AsAt3 (space group #148) | rMS-RPBEl | hole mass (harmonic mean over directions) 1.103 m_e
Pb2MnI6 (space group #162) | r2SCAN+rVV10 (remark: doubtful) | hole mass (harmonic mean over directions) 0.585 m_e
Sn3S5Te (space group #157) | HSE03 (remark: doubtful) | hole mass (harmonic mean over directions) 0.913 m_e
HgTl2PbBr4 (space group #12), -1.5% biaxial strain in the (100) plane | DFT (PBEsol) | hole mass (harmonic mean over directions) 0.417 m_e | energy relative to the unstrained cell 1.201 meV/atom | mean in-plane stress, positive in tension -0.384 GPa
Mg3MoN4 (space group #31), +0.75% biaxial strain in the (010) plane | MS-B86bl (remark: doubtful) | hole mass (harmonic mean over directions) 1.769 m_e
B2AsN (space group #115) | r2SCAN meta-GGA | hole mass (harmonic mean over directions) 0.296 m_e | shear modulus (Hill average) 170.0 GPa | Young's modulus (Hill average) 404.0 GPa | elastic constant C11 468.5 GPa | elastic constant C12 65.79 GPa
Be4SeO3 (space group #215) | rSCAN (remark: doubtful) | hole mass (harmonic mean over directions) 0.749 m_e
TiP2S6 (space group #146), 2D form, 2 layers | DFT-LDA | hole mass (harmonic mean over directions) 0.993 m_e
BaSr2Pb3Se4S2 (space group #5) | r2SCAN meta-GGA | hole mass (harmonic mean over directions) 0.384 m_e | highest zone-centre vibration of the computed cell 204.8 cm⁻¹ | energy of mixing from BaSr2Pb3S6 and BaSr2Pb3Se6 in the C2/m structure 6.914 meV/atom
KBaAs (space group #194) | optPBE-vdW | hole mass (harmonic mean over directions) 0.203 m_e
ScGaAlN3 (space group P-3m1) | r2SCAN+SOC | hole mass (harmonic mean over directions) 0.633 m_e
LaAlO3 (space group Imma) | DFT (PBEsol) (remark: doubtful) | hole mass (harmonic mean over directions) 1.543 m_e
TiGeTe6 (space group #12) | rVV10 (remark: doubtful: the gap is so narrow that the bands may be inverted) | hole mass (harmonic mean over directions) 0.228 m_e
InGaS2 (space group P63mc), sheet, 3 layers | r2SCAN+D4 | hole mass (harmonic mean over directions) 4.561 m_e
YAlSi2O7 (space group C2) | r2SCAN meta-GGA (remark: doubtful) | hole mass (harmonic mean over directions) 2.515 m_e
RbMgNaTe2 (space group #119) | r2SCAN meta-GGA | hole mass (harmonic mean over directions) 0.871 m_e
CsNa2SbSe4 (space group #121), +1.6% uniaxial strain along [100] | mBEEF | hole mass (harmonic mean over directions) 3.342 m_e | energy relative to the unstrained cell 0.528 meV/atom | uniaxial stress, positive in tension 0.370 GPa
HfRuI6 (space group #162) | LDA+SOC (remark: doubtful) | hole mass (harmonic mean over directions) 2.541 m_e
BaAu2TiTe4 (space group #23) | r2SCAN meta-GGA | hole mass (harmonic mean over directions) 0.460 m_e
CsBaI3 (space group #63) | DFT (PBEsol) | hole mass (harmonic mean over directions) 1.179 m_e
CdGa4O7 (space group C2/c) | DFT (PBEsol) (remark: doubtful) | hole mass (harmonic mean over directions) 1.489 m_e
gahnite (ZnAl2O4) | GLLB-SC (remark: doubtful) | hole mass (harmonic mean over directions) 1.055 m_e
AgCuGa2Se4 (space group #38) | TASK | hole mass (harmonic mean over directions) 0.325 m_e
KSr2BiO5 (space group Immm) | DFT (PBEsol) (remark: doubtful) | hole mass (harmonic mean over directions) 2.355 m_e
Li2YAlSeS3 (space group #6) | r2SCAN meta-GGA | hole mass (harmonic mean over directions) 0.512 m_e
RbCdIrCl6 (space group #149) | TASK (remark: doubtful) | hole mass (harmonic mean over directions) 3.511 m_e
WSTe (space group Imm2), sheet, 1 layer | r2SCAN+D3(BJ) | hole mass (harmonic mean over directions) 0.421 m_e
I8BrCl3 (space group P1) | r2SCAN+D3(BJ) (remark: doubtful: it relaxed to a cell whose proportions differ from the given one's by over 8%) | hole mass (harmonic mean over directions) 1.368 m_e | shear modulus (Hill average) 4.04 GPa | Young's modulus (Hill average) 10.53 GPa | highest zone-centre vibration of the computed cell 250.8 cm⁻¹ | energy of mixing from I2Br and I2Cl in the C2 structure 0.412 meV/atom | Poisson's ratio (Hill average) 0.304
InGaAlSb3 (space group C2221) | DFT (PBEsol) | hole mass (harmonic mean over directions) 0.058 m_e | shear modulus (Hill average) 26.61 GPa | Young's modulus (Hill average) 67.60 GPa | Poisson's ratio (Hill average) 0.270 | Vickers hardness (empirical estimate) 4.018 GPa
Sr2GaBiO6 (space group #12) | AM05 (remark: doubtful) | hole mass (harmonic mean over directions) 1.672 m_e
NaCu3ZrSe2S2 (space group Cmm2) | DFT (PBEsol) | hole mass (harmonic mean over directions) 0.731 m_e | median energy of the optical transitions 4.463 eV
C20H16Cl4Cu4As4 (space group P-1) | rVV10 (remark: doubtful: two programs disagree under rVV10) | hole mass (harmonic mean over directions) 7.654 m_e